First-principles data

| compound | symmetry | functional | unit cell volume (Z = 4) [Å³] | volume per atom [Å³] |
|---|---|---|---|---|
| Sr2(VO)3(SeO3)5 | Pnma, orthorhombic | r2SCAN+D4 | 1598 | 14.27 |